First-principles data

WC gives Al3 Ir1 Ni1 Rh1 Zr3 (space group P-6, #174) a density of states N(E) averaged over approximately EF ± 0.2 eV of 0.478 states/eV per atom.

r2SCAN gives the 121Sb Mössbauer spectrum of Au1 Pt12 Sb3 (space group P4/mmm, #123) an average Mössbauer isomer shift (IS) referenced to InSb of 0.67 mm/s.

LDA gives Al1 B1 Bi4 In4 P2 (space group C222, #21) (1 + 1 superlattice) a density of states N(E) averaged over approximately EF ± 0.4 eV of 0.135 states/eV per atom.

r2SCAN gives Al1 Cs1 Hg2 Se4 (space group P3_121, #152) a computed energy gap of 1.7 eV.